Computed values

crystal & symmetry & method & result \\
\hline
nitratine (NaNO$_3$) & R$\bar{3}$c & PET-MAD-S 1.6 (machine-learned potential) & cell volume (hexagonal axes) 364.9 Å³; number of formula units Z 6 \\
Ag2 Po1 Se3 & C2/c & r2SCAN+rVV10 & unit-cell volume 556.6 Å³; number of atoms in the cell 24; volume per atom 23.19 Å³ \\
N4 Sc4 Ti1 & I4/m & r2SCAN meta-GGA & unit cell volume 221.4 Å³; number of atoms in the cell 18 \\
CrB-type VB & - & DFT (PBE) & unit cell volume (Z = 4) 72.56 Å³ \\
O10 Sn3 Ti2 & P4$_2$/mnm & r2SCAN meta-GGA & unit cell volume 342.6 Å³; number of atoms in the cell 30 \\
Ge3 Pb1 Ti8 & Imm2 & MACE-MPA-0 (machine-learned potential) & unit-cell volume (Z = 2) 398.5 Å³ \\
Nb3 O1 Zr3 & Fd$\bar{3}$m & r2SCAN meta-GGA & unit-cell volume (Z = 16) 1998 Å³ \\
Sc2ZrNiCu2Al2Ga & Amm2 & vdW-DF3-opt1 & conventional cell volume 284.6 Å³; number of formula units Z 2 \\
Ba2MgCl4I2 & I4/mmm & MACE-MPA-0 (machine-learned potential) & unit cell volume (18 atoms) 683.7 Å³ \\
Ag1 Na2 O4 Sb1 & P$\bar{6}$m2 & SevenNet-0 (machine-learned potential) & unit-cell volume 125.0 Å³; number of formula units Z 1 \\
B1 P1 & P6$_3$mc & r2SCAN+rVV10 & conventional cell volume (8 atoms) 92.96 Å³; volume per atom 11.62 Å³ \\
ordered CdS$_{0.5}$Se$_{0.5}$ & P4/mmm & DFT (PBE) & cell volume (4 atoms) 89.08 Å³ \\
Nb6BiSb & Pm-3 & PET-MAD-S 1.6 (machine-learned potential) & conventional cell volume (8 atoms) 150.9 Å³; volume per atom 18.87 Å³ \\
Ca2 Ge1 O6 Ti1 & P4/m & HSE06 hybrid DFT & conventional cell volume (Z = 1) 107.3 Å³ \\
Au1 Os1 Sc2 & P4/mmm & PET-OMat-S (machine-learned potential) & unit cell volume 72.91 Å³; number of atoms in the cell 4 \\
Be1 Cd1 Se2 & P$\bar{4}$m2 & r2SCAN+D3(BJ) & unit-cell volume 88.48 Å³; number of atoms in the cell 4 \\
Ge2 Si1 Sr2 & C2/m & r2SCAN meta-GGA & unit cell volume (20 atoms) 522.6 Å³; volume per atom 26.13 Å³ \\
C12H24CdCl6N4O2 & P-1 & r2SCAN+rVV10 & unit cell volume 510.1 Å³; number of atoms in the cell 49 \\
Fe2 O3 & C2/c & HSE06 hybrid DFT & conventional cell volume (80 atoms) 867.2 Å³ \\
Bi1 O2 Tb2 & I4/mmm & DFT (PBEsol) & cell volume V 195.9 Å³; number of atoms in the cell 10 \\
Cl4 Ga1 I1 & C2 & rev-vdW-DF2 & unit cell volume 379.1 Å³; number of atoms in the cell 12 \\
ordered In$_{0.5}$Ga$_{0.5}$Te & I222 & DFT (PBE) & conventional cell volume (16 atoms) 495.7 Å³ \\
CuAlSiSe4 & Aem2 & DFT (PBE) & volume of the unit cell 660.5 Å³; number of atoms in the cell 28 \\
C1 Pd1 V2 & R3m & PET-OMat-S (machine-learned potential) & unit cell volume (hexagonal axes, 12 atoms) 143.6 Å³ \\
S2 Sc3 Se2 & C2/m & r2SCAN meta-GGA & cell volume V (14 atoms) 298.0 Å³; volume per atom 21.29 Å³ \\
As2 Ga2 In3 P3 & Imm2 & DFT (PBE) & volume of the conventional unit cell 510.2 Å³; number of formula units Z 2 \\
Al1 Ga3 S3 Se1 Te2 & Cm & PET-OMat-S (machine-learned potential) & cell volume V 538.7 Å³; number of formula units Z 2 \\
ordered BSe$_{0.25}$S$_{0.75}$ & Pm & r2SCAN+rVV10 & unit cell volume (8 atoms) 114.9 Å³ \\
Al1 Cu2 La1 & R$\bar{3}$m & vdW-DF2 & cell volume V (hexagonal axes) 257.1 Å³; number of formula units Z 3; volume per atom 21.43 Å³ \\
As2 Ga12 P9 Sb1 & Cm & r2SCAN+rVV10 & unit cell volume 1013 Å³; number of atoms in the cell 48 \\
CrVO4-type PVO$_4$ & Cmcm & r2SCAN meta-GGA & unit cell volume 258.1 Å³; number of atoms in the cell 24 \\
Y2Au2ZnHg2 & P-1 & DFT (PBEsol) & volume of the unit cell 146.7 Å³; number of formula units Z 1 \\